## SrMg4Sb2Te2 (R-3m)
r²SCAN+rVV10 results
heat of formation: -0.92 eV atom⁻¹